First-principles data

We ran DFT (r2SCAN) on mercury tantalum oxide (Hg2Ta2O7) (C2/c) and found that its unit cell volume is 574.2 Å³ and its number of atoms in the cell is 44. We ran WC on barium strontium fluoride (Ba2SrF6) (Immm) and found that its unit cell volume is 330.2 Å³, its number of formula units Z is 2 and its volume per atom is 18.35 Å³. We ran DFT (r2SCAN) on RbY2AsS2 (P-3m1) and found that its unit cell volume (6 atoms) is 159.7 Å³. When Ca2H2O2ClBr (P3m1) is calculated with SevenNet-0 (machine-learned potential), the unit cell volume is 137.4 Å³ and the number of formula units Z is 1. When bismuth chromium sulfide (BiCrS2) (P2/c) is calculated with DFT (r2SCAN), the unit cell volume is 175.9 Å³ and the number of atoms in the cell is 8. We ran DFT (r2SCAN) on ZrTiZn2 intermetallic (P4/mmm) and found that its unit cell volume is 66.96 Å³, its number of formula units Z is 1 and its volume per atom is 16.74 Å³. We ran DFT-PBE on orthoferrite YbFeO3 (Pnma) and found that its unit cell volume (Z = 4) is 215.0 Å³. When Lu2SeS2 (Immm) is calculated with HSEsol, the unit cell volume (Z = 2) is 252.4 Å³.